1. Co6AlSi (P4/mmm): r2SCAN magnetic polarization J 1.20 T, degree of spin polarisation at the Fermi energy -24 %
2. γ-Si3N4 (Fd-3m), C on N's site, in the growth that favours it most: r2SCAN with HSE06 band edges E_form at the VBM (q = +3) 0.15 eV, E_form at the VBM (q = 0) 2.93 eV, E_form at the VBM (q = -1) 4.78 eV
3. wurtzite BeTe (P6_3mc, no. 186), N at the Te position, at the allowed chemical potentials that minimize its formation energy: r2SCAN with HSE06 band edges E_form at the VBM (q = 0) 2.93 eV, E_form at the VBM (q = -1) 3.05 eV
4. Rb2CoMnCl6 (R-3m, no. 166): HSE06 calculated bandgap energy 4.08 eV
5. Y2Ni4PtGe3 (P-4m2): r2SCAN density of electronic states at εF 0.66 per eV per atom
6. YTeF (P6_3mc, no. 186): PBEsol+D3(BJ) K0 67 GPa
7. TaMoO5 (C2/c): r2SCAN+U Ta 5d electron count per atom (filled states) 2.3, occupied Ta 5d band centre relative to the VBM -4.51 eV, Mo 4d electron count per atom (filled states) 3.4, occupied Mo 4d band centre relative to the VBM -4.23 eV, O 2p electron count per atom (filled states) 4.9, occupied O 2p band centre relative to the VBM -3.30 eV
8. BaNiGa3 (I4mm, no. 107): r2SCAN ΔHf -0.39 eV per atom
9. Ge17Sn14Se69 glass: r2SCAN+rVV10 (remark: a learned potential made the glass) cv (harmonic, 500 K) 0.293 J/g·K, cv (harmonic, 600 K) 0.295 J/g·K
10. MgBe2Te3 (Cc), Mg on Be's site, site 4a at 0.5 0.24 0.99, in the growth that favours it most: r2SCAN+rVV10 with HSE06 band edges E_form at the VBM (q = 0) 0.17 eV
11. La3IrAu (Pnma, no. 62): r2SCAN mean atoms-in-molecules (AIM) charge on La 1.26 e, mean atoms-in-molecules (AIM) charge on Ir -2.04 e, mean atoms-in-molecules (AIM) charge on Au -1.75 e
12. RbCdMoF6 (Imma, no. 74): HSE06 calculated bandgap energy 3.18 eV
13. BaSrInGa (Amm2, no. 38): r2SCAN reflectivity (450 nm) 48 %, reflectivity (550 nm) 50 %, reflectivity (633 nm) 46 %, reflectivity (650 nm) 46 %
14. MgCo2In5 (P42/m): r2SCAN Co 3d electron count per atom (filled states) 8.0, centroid of the occupied Co 3d PDOS (EF = 0) -1.66 eV, In 5s electron count per atom (filled states) 1.2, centroid of the occupied In 5s PDOS (EF = 0) -5.70 eV, In 5p electron count per atom (filled states) 2.2, centroid of the occupied In 5p PDOS (EF = 0) -3.44 eV
15. MoO2(NO3)2 (P21/c): r2SCAN+rVV10 DOS effective mass md* of the conduction band 6.4 mₑ, CB effective density of states at 300 K 4e+20 cm^-3, spacing of the two lowest CBs 0.00 eV, effective hole mass 4.9 mₑ, m*_DOS,h 8.1 mₑ, effective valence band density of states (300 K) 5.7e+20 cm^-3
16. RbNiScF6 (Imma, no. 74): r2SCAN+U DOS effective mass md* of the conduction band 6.1 mₑ, CB effective density of states at 300 K 3.8e+20 cm^-3, energy separation to the next conduction band of the same spin 0.26 eV, effective hole mass 5.5 mₑ, m*_DOS,h 15 mₑ, effective valence band density of states (300 K) 1.4e+21 cm^-3
17. Sr3WO6 (R-3), O vacancy, site 18f at 0.03 0.18 0.41: DD-RSH-CAM (remark: further charges may be stable) double donor level (2+/+) above Ev 4.62 eV, double donor level (2+/+) below Ec 1.74 eV, donor level (+/0) above Ev 5.16 eV, donor level (+/0) below Ec 1.21 eV
18. film of P-42_1c Pd4Se (001) on R-3 SbI3 (0001): r2SCAN+rVV10 shortest film–substrate distance 2.56 angstrom, interface dipole Δ -0.03 eV
19. Sr2Cu2SbAs (P-6m2, no. 187): r2SCAN mean atoms-in-molecules (AIM) charge on Sr 1.42 e, mean atoms-in-molecules (AIM) charge on Cu -0.20 e, mean atoms-in-molecules (AIM) charge on Sb -1.11 e, mean atoms-in-molecules (AIM) charge on As -1.33 e
20. Sr2GdO4 (Pbam, no. 55): r2SCAN (remark: without LO-TO splitting) top zone-centre optical mode 490 cm⁻¹
21. La5PdGa4 (P4/mmm): r2SCAN hyperbolic window width 0.00 eV, mean imaginary part of the interband dielectric function from 800 to 2500 nm 47
22. Y3Al2 (P4/mbm, no. 127), neutral missing Al atom, 30-atom host supercell, Y-rich regime: r2SCAN defect formation energy 0.81 eV
23. Mn2S3 (R-3c, no. 167), P = 3 GPa: PBEsol average DOS within approximately ±0.2 eV of the Fermi level 0.589 states/eV per atom, largest local magnetic moment (spin contribution) 1.913 μ_B
24. AgAlSiO4 (I-4, no. 82): r2SCAN V/N 13.6 Å³/atom